We ran r²SCAN and r²SCAN+rVV10 on Ca[B(OH)4]2 (P-1) and found that its ω$_{LO}$,max is 3760 cm⁻¹.

When triclinic Ag1 Au2 F12 (P-1) is calculated with r²SCAN+rVV10 and HSE06, the ω$_{LO}$,max is 679 cm⁻¹.